Within r2SCAN meta-GGA, TaTc6Ga in I4/mmm is found to have a unit cell volume of 234.6 Å³ and a number of atoms in the cell of 16.
HfTiSi2O8 in I-4m2 was studied in MACE-MPA-0 (machine-learned potential), where its unit-cell volume equals 252.4 Å³ and its number of formula units Z equals 2.
Within r2SCAN+SOC, SrCuSF in P4/nmm, tetragonal is found to have a cell volume (8 atoms) of 134.1 Å³.
Within HISS, MoPtAl2 in P4/mmm, tetragonal is found to have a unit-cell volume (4 atoms) of 57.89 Å³.